crystal  space group  functional  result
trigonal Al2MgRh3  P-3m1  r2SCAN  volume 13.6 Å3/atom
monoclinic Ac2KO6Ta  C2/m  r2SCAN  abs(C_Q) for Ta 1764 MHz; highest Ta NQR frequency 378 MHz